crystal, symmetry, functional, result
monoclinic SrCdI4, #12, r2SCAN+rVV10, step in the vacuum level across a free layer 0.00 eV
monoclinic Lu2CdTiO6, #6, r2SCAN, volume 13.2 Å³ per atom